| crystal | space group | system | functional | remark | result |
|---|---|---|---|---|---|
| Pd8PtAl2 | C2/m | - | DFT (r2SCAN) | - | second-order elastic constant C44 70.6 GPa; second-order elastic constant C55 28.4 GPa; second-order elastic constant C66 82.2 GPa; second-order elastic constant C15 -17.9 GPa; second-order elastic constant C25 14.4 GPa; second-order elastic constant C35 12.7 GPa |
| Sb2OS2 | Cmc21, no. 36 | - | hybrid DFT (HSE06) | - | calculated direct band gap 1.07 eV; calculated band gap with SOC 1.03 eV; calculated direct band gap with SOC 1.03 eV |
| Ag2PbGeS4 | Ama2, no. 40 | holes | r2SCAN + spin-orbit coupling | The undoped crystal's own electrons and holes change the coefficient by 10 μV/K or more up to 10¹⁸ per cm³ at 900 K, and the second set's often at heavier doping and lower temperature too. Those values hang on the gap, and on giving electrons and holes the same relaxation time. r2SCAN usually makes a gap too narrow | Seebeck coefficient at 300 K and a carrier concentration of 1e+18 cm⁻³ 554 μV/K; Seebeck coefficient at 300 K and a carrier concentration of 1e+19 cm⁻³ 358 μV/K; Seebeck coefficient at 300 K and a carrier concentration of 1e+20 cm⁻³ 174 μV/K; Seebeck coefficient at 300 K and a carrier concentration of 1e+21 cm⁻³ 44 μV/K |
| In0.9375Ga0.0625As–In0.75Ga0.25As heterointerface (substrate: InP(001)) | - | - | HSE06 + spin-orbit coupling | - | barrier height for electrons going from In0.9375Ga0.0625As to In0.75Ga0.25As 0.045 eV; barrier height for holes going from In0.9375Ga0.0625As to In0.75Ga0.25As 0.057 eV; calculated E_g(In0.9375Ga0.0625As) 0.346 eV; calculated E_g(In0.75Ga0.25As) 0.448 eV |
| α-BiFeO3 | - | +2.25% [1-100]/[0001] shear strain | DFT (r2SCAN) | - | average nearest-neighbor distance 2.009 Å; shortest bond length from Fe to its first coordination sphere 1.942 Å; longest center-to-vertex distance in the Fe coordination polyhedron 2.159 Å |
| Li2CdSnS4 | Pmn21, no. 31 | at a temperature of 300 K | DFT (r2SCAN) | - | κ_L ∥ a (within one 100 nm grain) 4.5 W/(m·K); b-axis lattice thermal conductivity of a single 100 nm grain 1.5 W/(m·K); lattice thermal conductivity along the c axis within a single 100 nm grain 2.8 W/(m·K) |
| Mg4(CN2)N2 | Pnma, no. 62 | - | DFT (r2SCAN) | - | m_e*[010] 0.38 m0; electron effective mass along the a axis 0.46 m0; electron mass parallel to the c-axis 0.54 m0 |
| LaPSe4 | P21/m, no. 11 | - | r2SCAN+rVV10 | - | hole mass along the b-axis 0.85 m0; hole effective mass at 15° from [10−1] 1.9 m0; hole effective mass at 19° from [101] 18 m0 |
| Au6Cu3Ga2 | P-1, no. 2 | (100)-oriented surface, 4.6 Å thin film | DFT-PBEsol | - | work function φ 4.84 eV |
| SrPdZn2 | R3m, no. 160 | - | DFT (r2SCAN) | - | Bader volume averaged over Sr sites 21.9 Å³; Bader volume averaged over Pd sites 27.0 Å³; Bader volume averaged over Zn sites 20.7 Å³ |
| C12H9ClN2O4 | P-1, no. 2 | - | r2SCAN+rVV10 | - | m*_DOS (electrons) 5.2 m0; N_c at 300 K 3e+20 cm^-3; energy separation to the next conduction band 0.06 eV; hole effective mass m_h* 6.2 m0; hole DOS effective mass 5.1 m0; N_V (300 K) 2.9e+20 cm^-3 |
| ZnSnBr6 | R-3, no. 148 | - | PET-MAD-S 1.6+D3(BJ) (machine-learned potential) | - | formation energy -0.96 eV/atom |
| minyulite (KAl2(PO4)2F·4H2O) | - | - | r2SCAN+rVV10 and r2SCAN | - | phonon frequency ω of the mode with the highest Raman intensity 3399 cm⁻¹; area percentage of the strongest Raman peak 11; absolute Raman efficiency of the dominant peak 19 ×10⁻⁹ per cm per sr; Raman scattering efficiency integrated over the whole spectrum 170 ×10⁻⁹ per cm per sr; isotropic average of the electronic dielectric tensor 2.37 |
| guanajuatite (Bi2Se3) | - | - | r2SCAN+rVV10 and r2SCAN | - | Fröhlich polaron coupling constant for holes 1.20; hole polaron stabilization energy 21 meV; h⁺ polaron eff. mass 0.81 m0; mean LO phonon frequency ω_LO 18 meV |
| (NH4)2VOF4 | Pna21, no. 33 | - | r2SCAN+U+rVV10 | - | N 2p orbital occupancy per atom 4.2; centroid of the occupied N 2p PDOS (E_VBM = 0) -8.30 eV; H 1s orbital occupancy per atom 0.4; centroid of the occupied H 1s PDOS (E_VBM = 0) -8.39 eV; V 3d orbital occupancy per atom 2.9; centroid of the occupied V 3d PDOS (E_VBM = 0) -3.40 eV |
| KGeWO5 | C2/c | - | r2SCAN+U | - | valence-band separation E_v1 − E_v2 within the VBM spin channel 0.00 eV |